{"formula": "tetragonal Al3Cu12Zn", "sg": "P4/mmm, No. 123", "xc": "r2SCAN", "E_above_hull [meV per atom]": 8, "cohesive energy [eV/atom]": 3.85, "DOS at the Fermi level [per eV per atom]": 0.30, "unenhanced Sommerfeld coefficient γ [mJ/(mol K²)]": 11.4, "crystal density [g/cm^3]": 7.84}
{"formula": "tetragonal Ga2RhTa", "sg": "P4/mmm, No. 123", "xc": "r2SCAN", "E_above_hull [meV per atom]": 104, "cohesive energy [eV/atom]": 5.21, "DOS at the Fermi level [per eV per atom]": 0.32, "unenhanced Sommerfeld coefficient γ [mJ/(mol K²)]": 3.04, "crystal density [g/cm^3]": 11.82, "heat of formation with spin-orbit effects included [eV/atom]": -0.439}